{"formula": "Pd2Rh5Mn", "sg": "I4/mmm", "xc": "r²SCAN", "Pd NQCC (absolute value) [MHz]": 12.0, "highest Pd NQR frequency [MHz]": 3.24}
{"formula": "(210) Bi4Ti4Hf surface", "sg": "I4/m", "xc": "PBEsol", "work function Φ [eV]": 4.14}